First-principles data

According to r²SCAN+DMFT at 600 K with a fixed double counting, ScCoSn (P-62m) (double counting: fixed, bands: r2scan, kelvin: 600) has a relative resistivity variation (assumed scattering rate 1/τ → 0.1/τ) of 82 %.